When CrAmS3 [Pnma] is calculated with r2SCAN, the unsigned on-site spin magnetic moment (Cr, w/ SOC) is 2.74 μ_B, the unsigned on-site spin magnetic moment (Am, w/ SOC) is 5.84 μ_B, the unsigned on-site spin magnetic moment (S, w/ SOC) is 0.12 μ_B and the net spin moment μS from a spin-orbit calculation is 8.85 μB per formula unit. When the (112) surface of SrNiSn3 [I4mm] is calculated with RPBE, the RPBE molecular adsorption energy of CO2 is -0.42 eV. We ran r²SCAN shifted to the HSE06 gap on K5NaH6 [C2/m] and found that its long-wavelength index of refraction is 1.60, its high-frequency dielectric constant ε∞ is 2.54, its index of refraction at 589 nm is 1.64, its long-wavelength birefringence is 0.002, its birefringence Δn at 589 nm is 0.002 and its constringence is 18. We ran r²SCAN+rVV10 on K4Ag3Cl10 [I4/mmm] and found that its mean atoms-in-molecules (AIM) basin volume for K is 22.6 Å³, its mean atoms-in-molecules (AIM) basin volume for Ag is 15.2 Å³ and its mean atoms-in-molecules (AIM) basin volume for Cl is 30.5 Å³. When Y on Zn's site in ZnInGaO4 [R3m] is calculated with HSE06 (remark: further charges may be stable), the E(+/0) - E_VBM is 3.00 eV and the E_CBM - E(+/0) is 0.03 eV. When Fe on Bi's site in ε-Bi2O3 [Pccn] is calculated with HSE06, the E(2+/+) - E_VBM is 0.32 eV, the E_CBM - E(2+/+) is 2.95 eV, the E(+/0) - E_VBM is 0.63 eV, the E_CBM - E(+/0) is 2.64 eV, the E(0/−) - E_VBM is 2.08 eV and the E_CBM - E(0/−) is 1.19 eV. We ran r2SCAN on Li5La5Si4N12 [P-4b2] and found that its K/μ is 1.79, its longitudinal acoustic velocity is 6.98 km/s, its shear sound velocity is 3.95 km/s, its average acoustic velocity is 4.40 km/s, its T_Debye is 555 K and its κ_min is 1.5 W/m-K. When CS2 [P-3m1] is calculated with rev-vdW-DF2, the electronic density of states near the Fermi level (within about 0.2 eV) is 0.393 states/eV per atom, the average electron speed at the Fermi level is 6.981 10⁵ m/s and the ΔE relative to Pa-3 is 1052 meV atom⁻¹. When Cs2MoS4 [Pnma] is calculated with r²SCAN+rVV10 (remark: without LO-TO splitting), the highest phonon wavenumber at q = 0 (without LO–TO splitting) is 509 cm^-1. When glassy La0.55Si0.45O1.725 is calculated with r²SCAN+rVV10 (remark: a learned potential made the glass), the optical dielectric constant is 3.39 and the ε_static is 16.5. When C12H10Cl2Cu2N2 [P21/c] is calculated with r²SCAN+rVV10 shifted to the HSE06 gap, the long-wavelength index of refraction is 2.15, the high-frequency dielectric constant ε∞ is 4.63, the index of refraction at 589 nm is 2.56, the long-wavelength birefringence is 0.912, the birefringence Δn at 589 nm is 1.769 and the energy at which direct absorption first reaches 1 per micrometre is 1.87 eV. We ran HISS on AgAl3 [Pmmm] and found that its theoretical VBM–CBM gap is 0.0 eV.